| Formula | Space group | Method | Result |
|---|---|---|---|
| monoclinic ZrO₂ | P2₁/c | rigid-ion Morse (force field) | unit-cell volume (Z = 4) 141.6 Å³ |
| Al₃Si | Pm3̄m | r²SCAN | unit cell volume (Z = 1) 61.49 Å³ |
| claudetite (As2O3) | P21/c | HSE06 | conventional cell volume (Z = 4) 365.8 Å³; volume per atom 18.29 Å³ |
| CoNb₄Ge | P4/mcc | r²SCAN | volume of the conventional unit cell 195.8 Å³; number of atoms in the cell 12 |
| MoV₂Te₆ | C2/m | r²SCAN+D3(BJ) | volume of the conventional unit cell 450.7 Å³; number of formula units Z 2; volume per atom 25.04 Å³ |
| SnAg₂Te₂S | Cmc2₁ | r²SCAN | cell volume 724.1 Å³; number of formula units Z 4; volume per atom 30.17 Å³ |
| Pb2Mn7O9 | Amm2 | r²SCAN+U | unit cell volume 549.0 Å³; number of atoms in the cell 36 |
| InZn₄La₅ | P4/mmm | r²SCAN | conventional cell volume 273.3 Å³; number of atoms in the cell 10; volume per atom 27.33 Å³ |
| SnFeAg₂S₄ | Fmm2 | PET-OMat-S (machine-learned potential) | cell volume (32 atoms) 739.9 Å³ |
| WSiC2 | P3m1 | PBEsol | unit-cell volume 91.15 Å³; number of formula units Z 2 |
| GaAsO₃ | R3m | SCAN | unit cell volume (hexagonal axes) 185.9 Å³; number of formula units Z 3 |
| RhFeS₄ | P2₁/c | PBEsol | volume of the unit cell 164.8 Å³; number of formula units Z 2 |